DFT results

Crystal	Space group	System	Functional	Remark	Result
anatase TiO2	-	vacant oxygen site adjacent to hydrogen in an interstitial position	HSE06	the atom fills the vacancy	metastable (2+/+) thermodynamic transition level above the valence band edge 2.53 eV; metastable (2+/+) thermodynamic transition level below the conduction band edge 1.12 eV
ZrKRbBr6	P-31c, No. 163	-	r2SCAN+rVV10	-	electron effective mass mn* (density of states) 14 m_e; effective density of states for electrons at T = 300 K 1.3e+21 cm⁻³; spacing of the two lowest CBs 0.00 eV; hole effective mass 4.1 m_e; density of states effective mass of holes 11 m_e; hole effective density of states (Nv) at 300 K 9.7e+20 cm⁻³
CuSCN	P63mc	-	r2SCAN	-	isochoric specific heat capacity (298 K) 0.636 J/(g K)
RuAg2F8	C2/m, No. 12	-	r2SCAN	may be too low, without LO-TO splitting	highest phonon frequency ω_max 655 cm-1
PtRhSbO6	P-31c	-	r2SCAN shifted to the HSE06 gap	-	zero-frequency electronic refractive index 2.57; optical dielectric constant 6.58; refractive index n (λ = 589 nm) 2.77; long-wavelength Δn 0.124; birefringence at 589 nm 0.124; direct-transition absorption onset at α = 1 × 10⁴ cm⁻¹ 2.41 eV
Mn4RhPd3	Pmmm	-	r2SCAN	-	Mn 3d PDOS at EF (states/eV/Mn atom) 0.21; Rh 4d PDOS at EF (states/eV/Rh atom) 0.88; Pd 4d PDOS at EF (states/eV/Pd atom) 0.10
Al2Ga2Sr2TeS7	Cm, No. 8	+1.2% uniaxial deformation along [100]	HSE06	-	calculated direct band gap 3.793 eV
BiLuO2	R-3m, No. 166	-	HSE06 + spin-orbit coupling	-	intrinsic conductivity normalised by the relaxation time τ at 300 K 580 ×10¹⁸ per Ω m s; intrinsic conductivity normalised by the relaxation time τ at 600 K 580 ×10¹⁸ per Ω m s; intrinsic conductivity normalised by the relaxation time τ at 900 K 580 ×10¹⁸ per Ω m s
PaInTl2F8	I-4m2, No. 119	-	r2SCAN shifted to the HSE06 gap	-	zero-frequency electronic refractive index 1.80; optical dielectric constant 3.25; refractive index n (λ = 589 nm) 1.86; long-wavelength Δn 0.008; birefringence at 589 nm 0.014; Abbe number 17
Pd2AgSn	Fm-3m	-	r2SCAN	-	reflectance at a wavelength of 450 nm 30 %; reflectance at a wavelength of 550 nm 47 %; reflectance at a wavelength of 633 nm 60 %; reflectance at a wavelength of 650 nm 66 %
Pt2Ca5Ge	I4/mcm, No. 140	-	r2SCAN	-	average volume of calcium atoms by Bader partitioning 16.1 Å^3; average volume of platinum atoms by Bader partitioning 37.8 Å^3; average volume of germanium atoms by Bader partitioning 52.9 Å^3
Ta3Ti3C2N4	P3m1, No. 156	-	MACE-MPA-0 (machine-learned potential)	without LO-TO splitting	top zone-centre optical mode 607 cm-1
Zn3Fe9P8O32	P-1, No. 2	-	r2SCAN+U	-	hole effective mass along the c axis 47 m_e
NbLaSr2O6	R-3, No. 148	-	r2SCAN	-	wavenumber of the lowest-lying optical phonon at the Brillouin zone centre (negative if imaginary) 64.31 cm-1; average electronic part of the relative permittivity 4.280; zero-frequency electronic refractive index (directional average) 2.069; birefringence n∥ − n⊥ relative to the optic axis -0.018
Cu2B2SeS3(11-1) slab	C2, No. 5	outermost layer S, subsurface CuB, from the bulk band edges	HSE06	-	surface ionization potential 5.71 eV
Co20V3B6	Fm-3m, No. 225	-	r2SCAN	-	bulk modulus B 240 GPa
SnSc	Cmcm, No. 63	-	r2SCAN	-	atomic volume 23.7 A^3/atom
ZnDyPO	R-3m, No. 166	-	r2SCAN	-	ΔEf -2.11 eV/atom
Fe2CoIr6	P-31m	+4.5% biaxial strain in the (0001) plane, other dimensions held	PBEsol+DMFT	-	long-time d-shell moment in the paramagnet (maximum over sites) 2.382 Bohr magnetons; largest equal-time local magnetic moment of any d shell 2.695 Bohr magnetons
NpCa3N4	I4/mmm, No. 139	-	r2SCAN	-	electron effective mass mn* (density of states) 11 m_e; effective density of states for electrons at T = 300 K 9.6e+20 cm⁻³; CB1–CB2 separation within the CBM spin channel 0.01 eV; density of states effective mass of holes 25 m_e; hole effective density of states (Nv) at 300 K 3.1e+21 cm⁻³; separation of the two highest valence bands in the VBM spin channel 0.10 eV
ZnZr2Mg	Cm, No. 8	-	r2SCAN	-	unscreened Drude plasma frequency ħω_p 3.18 eV; smallest principal value of unscreened ħω_p 2.92 eV; first (lowest) plasmon energy 14.37 eV; −ε1/ε2 at 633 nm 0.02; αs (opaque sample) 41 %; daylight transmittance of a 10 nm film 21 %
V2NaO4	C2/c, No. 15	-	r2SCAN	-	calculated electronic band gap 0.22 eV
Mo5Ge3	I4/mcm, No. 140	neutral vacant germanium site, 4a site (0, 0, 0.25), Ge-rich conditions	r2SCAN	-	defect formation energy (no ionic relaxation) 1.57 eV; change in total magnetization 0.0 Bohr magnetons
K2Se5	C2/m, No. 12	-	r2SCAN+rVV10 shifted to the HSE06 gap	-	calculated excess of the optical onset over the energy gap 0.41 eV; direct-transition absorption onset at α = 10 × 10⁴ cm⁻¹ 1.91 eV; ideal solar cell efficiency for a 0.5 μm thick absorber with direct absorption only 19.8 %